NbO4V (Cmmm)
functional: PET-OMat-S (machine-learned potential)
cell volume V (Z = 2): 139.5 Å³

NiPtV6 (Pm-3)
functional: GGA-PBEsol
unit-cell volume (Z = 1): 103.0 Å³

matlockite-type BrFSr (P4/nmm)
functional: r²SCAN
unit cell volume (Z = 2): 131.8 Å³

HgBe7S5Se3 (P3m1)
functional: SevenNet-0 (machine-learned potential)
cell volume (16 atoms): 269.1 Å³
volume per atom: 16.82 Å³

zinc blende CSn
functional: r²SCAN
volume of the conventional unit cell (Z = 4): 129.5 Å³

Gd2CuO4 (I4/mmm)
functional: GGA-PBE
cell volume V: 183.0 Å³
number of atoms in the cell: 14

Ga2Mg6N (Fm-3m)
functional: GGA-PBEsol
unit cell volume: 630.6 Å³
number of formula units Z: 4
volume per atom: 17.52 Å³

InIr8 (I4/mmm)
functional: r²SCAN
unit cell volume (18 atoms): 266.6 Å³
volume per atom: 14.81 Å³

B9MgN (R-3m)
functional: r²SCAN
cell volume V (hexagonal axes): 519.4 Å³
number of atoms in the cell: 66
volume per atom: 7.870 Å³

AsPdRh (P4/nmm)
functional: r²SCAN
cell volume (Z = 2): 93.23 Å³

L10 AgAu
functional: PET-OMat-S (machine-learned potential)
unit-cell volume: 35.60 Å³
number of atoms in the cell: 2

HfTiW2Si4 (Pm)
functional: GGA-PBEsol
cell volume: 117.7 Å³
number of formula units Z: 1
volume per atom: 14.71 Å³

HfNbCN (P-6m2)
functional: WC
unit-cell volume: 53.31 Å³
number of formula units Z: 1
volume per atom: 13.33 Å³

cubic Rb2GeF6 (Fm-3m)
functional: PET-MAD-S 1.6 (machine-learned potential)
conventional cell volume: 614.5 Å³
number of atoms in the cell: 36

Ti2C (Fd-3m)
functional: PET-MAD-S 1.6 (machine-learned potential)
cell volume (48 atoms): 637.7 Å³

BeGe2N4Zn (I-4)
functional: revPBE0
cell volume: 165.3 Å³
number of atoms in the cell: 16
volume per atom: 10.33 Å³